DFT results

[DFT-r2SCAN] rhombohedral SrSnF6 (R-3): entropy of lattice vibrations at 50 K = 38.4 J/(mol K), entropy of lattice vibrations at 100 K = 92.0 J/(mol K), entropy of lattice vibrations at 200 K = 179.2 J/(mol K), entropy of lattice vibrations at 298 K = 243.2 J/(mol K), entropy of lattice vibrations at 600 K = 370.4 J/(mol K), entropy of lattice vibrations at 1000 K = 469.6 J/(mol K)
[r2SCAN+rVV10] rhombohedral ScInSe2 (R-3m): entropy of lattice vibrations at 50 K = 32.0 J/(mol K), entropy of lattice vibrations at 100 K = 73.6 J/(mol K), entropy of lattice vibrations at 200 K = 132.4 J/(mol K), entropy of lattice vibrations at 298 K = 170.0 J/(mol K), entropy of lattice vibrations at 600 K = 238.4 J/(mol K), entropy of lattice vibrations at 1000 K = 289.2 J/(mol K)
[r2SCAN+rVV10] hexagonal LaAu3(CN)6·3H2O (P6_3/mcm): entropy of lattice vibrations at 50 K = 85 J/(mol K), entropy of lattice vibrations at 100 K = 198 J/(mol K), entropy of lattice vibrations at 200 K = 395 J/(mol K), entropy of lattice vibrations at 298 K = 550 J/(mol K), entropy of lattice vibrations at 600 K = 870 J/(mol K), entropy of lattice vibrations at 1000 K = 1132 J/(mol K)
[DFT-r2SCAN] quaternary Heusler MnFeCoSi: entropy of lattice vibrations at 50 K = 2.0 J/(mol K), entropy of lattice vibrations at 100 K = 15.6 J/(mol K), entropy of lattice vibrations at 200 K = 54.8 J/(mol K), entropy of lattice vibrations at 298 K = 87.2 J/(mol K), entropy of lattice vibrations at 600 K = 152.0 J/(mol K), entropy of lattice vibrations at 1000 K = 201.6 J/(mol K)
[r2SCAN+U] rhombohedral MgMn3O7 (R-3): entropy of lattice vibrations at 50 K = 6 J/(mol K), entropy of lattice vibrations at 100 K = 25 J/(mol K), entropy of lattice vibrations at 200 K = 85 J/(mol K), entropy of lattice vibrations at 298 K = 150 J/(mol K), entropy of lattice vibrations at 600 K = 306 J/(mol K), entropy of lattice vibrations at 1000 K = 437 J/(mol K)
[r2SCAN+U] triclinic SrV2(P2O7)2 (P-1): entropy of lattice vibrations at 50 K = 23 J/(mol K), entropy of lattice vibrations at 100 K = 82 J/(mol K), entropy of lattice vibrations at 200 K = 214 J/(mol K), entropy of lattice vibrations at 298 K = 334 J/(mol K), entropy of lattice vibrations at 600 K = 609 J/(mol K), entropy of lattice vibrations at 1000 K = 853 J/(mol K)
[r2SCAN+rVV10] BaAu2SiTe4 (I222): entropy of lattice vibrations at 50 K = 98.4 J/(mol K), entropy of lattice vibrations at 100 K = 192.0 J/(mol K), entropy of lattice vibrations at 200 K = 309.6 J/(mol K), entropy of lattice vibrations at 298 K = 384.8 J/(mol K), entropy of lattice vibrations at 600 K = 520.8 J/(mol K), entropy of lattice vibrations at 1000 K = 622.4 J/(mol K)
[DFT-r2SCAN] orthorhombic AgTa3O8 (Ibam): entropy of lattice vibrations at 50 K = 24 J/(mol K), entropy of lattice vibrations at 100 K = 74 J/(mol K), entropy of lattice vibrations at 200 K = 172 J/(mol K), entropy of lattice vibrations at 298 K = 254 J/(mol K), entropy of lattice vibrations at 600 K = 432 J/(mol K), entropy of lattice vibrations at 1000 K = 576 J/(mol K)
[DFT-r2SCAN] Rb2SiF6 (Fm-3m): entropy of lattice vibrations at 50 K = 38.7 J/(mol K), entropy of lattice vibrations at 100 K = 95.4 J/(mol K), entropy of lattice vibrations at 200 K = 181.8 J/(mol K), entropy of lattice vibrations at 298 K = 247.5 J/(mol K), entropy of lattice vibrations at 600 K = 385.2 J/(mol K), entropy of lattice vibrations at 1000 K = 495.0 J/(mol K)
[r2SCAN+rVV10] tetragonal AgHg2InS4 (I-42m): entropy of lattice vibrations at 50 K = 83.2 J/(mol K), entropy of lattice vibrations at 100 K = 154.4 J/(mol K), entropy of lattice vibrations at 200 K = 259.2 J/(mol K), entropy of lattice vibrations at 298 K = 331.2 J/(mol K), entropy of lattice vibrations at 600 K = 465.6 J/(mol K), entropy of lattice vibrations at 1000 K = 566.4 J/(mol K)
[r2SCAN+U] monoclinic K2Co(HPO3)2·2H2O (C2/m): entropy of lattice vibrations at 50 K = 34 J/(mol K), entropy of lattice vibrations at 100 K = 104 J/(mol K), entropy of lattice vibrations at 200 K = 232 J/(mol K), entropy of lattice vibrations at 298 K = 332 J/(mol K), entropy of lattice vibrations at 600 K = 557 J/(mol K), entropy of lattice vibrations at 1000 K = 754 J/(mol K)
[DFT-r2SCAN] trigonal Ba3ZrNb2O9 (P-3m1): entropy of lattice vibrations at 50 K = 26 J/(mol K), entropy of lattice vibrations at 100 K = 92 J/(mol K), entropy of lattice vibrations at 200 K = 231 J/(mol K), entropy of lattice vibrations at 298 K = 345 J/(mol K), entropy of lattice vibrations at 600 K = 579 J/(mol K), entropy of lattice vibrations at 1000 K = 765 J/(mol K)
[r2SCAN+rVV10] monoclinic Ni(SCN)2 (C2/m): entropy of lattice vibrations at 50 K = 10.5 J/(mol K), entropy of lattice vibrations at 100 K = 38.5 J/(mol K), entropy of lattice vibrations at 200 K = 97.3 J/(mol K), entropy of lattice vibrations at 298 K = 144.9 J/(mol K), entropy of lattice vibrations at 600 K = 242.9 J/(mol K), entropy of lattice vibrations at 1000 K = 322.7 J/(mol K)
[DFT-r2SCAN] triclinic Ni2GaSeS2 (P1): entropy of lattice vibrations at 50 K = 19.8 J/(mol K), entropy of lattice vibrations at 100 K = 60.0 J/(mol K), entropy of lattice vibrations at 200 K = 131.4 J/(mol K), entropy of lattice vibrations at 298 K = 183.0 J/(mol K), entropy of lattice vibrations at 600 K = 282.0 J/(mol K), entropy of lattice vibrations at 1000 K = 357.6 J/(mol K)
[DFT-r2SCAN] GeAs2O7 (P-1): entropy of lattice vibrations at 50 K = 10 J/(mol K), entropy of lattice vibrations at 100 K = 39 J/(mol K), entropy of lattice vibrations at 200 K = 106 J/(mol K), entropy of lattice vibrations at 298 K = 167 J/(mol K), entropy of lattice vibrations at 600 K = 306 J/(mol K), entropy of lattice vibrations at 1000 K = 424 J/(mol K)
[r2SCAN+rVV10] RbNdTe2 (R-3m): entropy of lattice vibrations at 50 K = 37.6 J/(mol K), entropy of lattice vibrations at 100 K = 89.6 J/(mol K), entropy of lattice vibrations at 200 K = 153.2 J/(mol K), entropy of lattice vibrations at 298 K = 192.0 J/(mol K), entropy of lattice vibrations at 600 K = 261.2 J/(mol K), entropy of lattice vibrations at 1000 K = 312.0 J/(mol K)
[DFT-r2SCAN] MgCu2-type SrAl2: entropy of lattice vibrations at 50 K = 7.2 J/(mol K), entropy of lattice vibrations at 100 K = 29.4 J/(mol K), entropy of lattice vibrations at 200 K = 69.6 J/(mol K), entropy of lattice vibrations at 298 K = 96.9 J/(mol K), entropy of lattice vibrations at 600 K = 147.6 J/(mol K), entropy of lattice vibrations at 1000 K = 185.4 J/(mol K)
[DFT-r2SCAN] monoclinic Cu3V2O8 (P2_1/c): entropy of lattice vibrations at 50 K = 16 J/(mol K), entropy of lattice vibrations at 100 K = 64 J/(mol K), entropy of lattice vibrations at 200 K = 166 J/(mol K), entropy of lattice vibrations at 298 K = 254 J/(mol K), entropy of lattice vibrations at 600 K = 443 J/(mol K), entropy of lattice vibrations at 1000 K = 601 J/(mol K)
[DFT-r2SCAN] hexagonal Bi2Nb3S6 (P6_3/mcm): entropy of lattice vibrations at 50 K = 41 J/(mol K), entropy of lattice vibrations at 100 K = 106 J/(mol K), entropy of lattice vibrations at 200 K = 227 J/(mol K), entropy of lattice vibrations at 298 K = 318 J/(mol K), entropy of lattice vibrations at 600 K = 497 J/(mol K), entropy of lattice vibrations at 1000 K = 635 J/(mol K)
[DFT-r2SCAN] MgPd5P (P4/mmm): entropy of lattice vibrations at 50 K = 21.0 J/(mol K), entropy of lattice vibrations at 100 K = 74.2 J/(mol K), entropy of lattice vibrations at 200 K = 165.2 J/(mol K), entropy of lattice vibrations at 298 K = 228.2 J/(mol K), entropy of lattice vibrations at 600 K = 345.8 J/(mol K), entropy of lattice vibrations at 1000 K = 434.0 J/(mol K)
[DFT-r2SCAN] monoclinic Y4Ga2O9 (P2_1/c): entropy of lattice vibrations at 50 K = 16 J/(mol K), entropy of lattice vibrations at 100 K = 74 J/(mol K), entropy of lattice vibrations at 200 K = 200 J/(mol K), entropy of lattice vibrations at 298 K = 306 J/(mol K), entropy of lattice vibrations at 600 K = 532 J/(mol K), entropy of lattice vibrations at 1000 K = 716 J/(mol K)
[r2SCAN+U+rVV10] triclinic RbTiBr3 (P-1): entropy of lattice vibrations at 50 K = 51.5 J/(mol K), entropy of lattice vibrations at 100 K = 109.5 J/(mol K), entropy of lattice vibrations at 200 K = 185.5 J/(mol K), entropy of lattice vibrations at 298 K = 233.0 J/(mol K), entropy of lattice vibrations at 600 K = 318.5 J/(mol K), entropy of lattice vibrations at 1000 K = 382.0 J/(mol K)
[r2SCAN+rVV10] GdNHBr (P63mc): entropy of lattice vibrations at 50 K = 14.0 J/(mol K), entropy of lattice vibrations at 100 K = 38.0 J/(mol K), entropy of lattice vibrations at 200 K = 75.2 J/(mol K), entropy of lattice vibrations at 298 K = 102.8 J/(mol K), entropy of lattice vibrations at 600 K = 159.6 J/(mol K), entropy of lattice vibrations at 1000 K = 205.2 J/(mol K)
[DFT-r2SCAN] trigonal CaCO3 (P321): entropy of lattice vibrations at 50 K = 8.0 J/(mol K), entropy of lattice vibrations at 100 K = 27.0 J/(mol K), entropy of lattice vibrations at 200 K = 63.5 J/(mol K), entropy of lattice vibrations at 298 K = 92.5 J/(mol K), entropy of lattice vibrations at 600 K = 156.5 J/(mol K), entropy of lattice vibrations at 1000 K = 212.5 J/(mol K) [measured: CaCO3 (R-3c): standard entropy = 88.7 J/(mol K) (298 K)]
[r2SCAN+rVV10] monoclinic CuPtS4 (C2/c): entropy of lattice vibrations at 50 K = 22.8 J/(mol K), entropy of lattice vibrations at 100 K = 59.4 J/(mol K), entropy of lattice vibrations at 200 K = 125.4 J/(mol K), entropy of lattice vibrations at 298 K = 175.2 J/(mol K), entropy of lattice vibrations at 600 K = 272.4 J/(mol K), entropy of lattice vibrations at 1000 K = 347.4 J/(mol K)
[DFT-r2SCAN] YMgNi4 (F-43m): entropy of lattice vibrations at 50 K = 10.8 J/(mol K), entropy of lattice vibrations at 100 K = 49.2 J/(mol K), entropy of lattice vibrations at 200 K = 124.8 J/(mol K), entropy of lattice vibrations at 298 K = 178.2 J/(mol K), entropy of lattice vibrations at 600 K = 279.0 J/(mol K), entropy of lattice vibrations at 1000 K = 354.6 J/(mol K)
[DFT-r2SCAN] Cu6Sn5 (C2/c): entropy of lattice vibrations at 50 K = 58 J/(mol K), entropy of lattice vibrations at 100 K = 173 J/(mol K), entropy of lattice vibrations at 200 K = 336 J/(mol K), entropy of lattice vibrations at 298 K = 439 J/(mol K), entropy of lattice vibrations at 600 K = 628 J/(mol K), entropy of lattice vibrations at 1000 K = 767 J/(mol K)
[DFT-r2SCAN] cubic Rb2AgGaF6 (Fm-3m): entropy of lattice vibrations at 50 K = 54 J/(mol K), entropy of lattice vibrations at 100 K = 135 J/(mol K), entropy of lattice vibrations at 200 K = 256 J/(mol K), entropy of lattice vibrations at 298 K = 342 J/(mol K), entropy of lattice vibrations at 600 K = 506 J/(mol K), entropy of lattice vibrations at 1000 K = 631 J/(mol K)
[r2SCAN+rVV10] monoclinic InCl3 (C2/m): entropy of lattice vibrations at 50 K = 20.4 J/(mol K), entropy of lattice vibrations at 100 K = 52.8 J/(mol K), entropy of lattice vibrations at 200 K = 105.2 J/(mol K), entropy of lattice vibrations at 298 K = 141.2 J/(mol K), entropy of lattice vibrations at 600 K = 208.4 J/(mol K), entropy of lattice vibrations at 1000 K = 258.8 J/(mol K) [measured: standard entropy = 141 J/(mol K) (298 K)]
[r2SCAN+rVV10] antiperovskite Sr3BiN: entropy of lattice vibrations at 50 K = 34.0 J/(mol K), entropy of lattice vibrations at 100 K = 84.5 J/(mol K), entropy of lattice vibrations at 200 K = 154.5 J/(mol K), entropy of lattice vibrations at 298 K = 200.0 J/(mol K), entropy of lattice vibrations at 600 K = 284.5 J/(mol K), entropy of lattice vibrations at 1000 K = 348.0 J/(mol K)
[DFT-r2SCAN] NiAs-type NiBi: entropy of lattice vibrations at 50 K = 12.4 J/(mol K), entropy of lattice vibrations at 100 K = 34.2 J/(mol K), entropy of lattice vibrations at 200 K = 64.2 J/(mol K), entropy of lattice vibrations at 298 K = 83.4 J/(mol K), entropy of lattice vibrations at 600 K = 117.6 J/(mol K), entropy of lattice vibrations at 1000 K = 143.0 J/(mol K) [measured: standard entropy = 88.3 J/(mol K) (hexagonal, 298 K)]
[DFT-r2SCAN] B2 YbRh: entropy of lattice vibrations at 50 K = 12.2 J/(mol K), entropy of lattice vibrations at 100 K = 35.2 J/(mol K), entropy of lattice vibrations at 200 K = 66.2 J/(mol K), entropy of lattice vibrations at 298 K = 85.4 J/(mol K), entropy of lattice vibrations at 600 K = 119.8 J/(mol K), entropy of lattice vibrations at 1000 K = 145.2 J/(mol K)